Computed values

Q: What does r2SCAN give for CuAuZn (I4mm, no. 107) (remark: elastically unstable)?
A: The ρ is 12.7 g cm⁻³.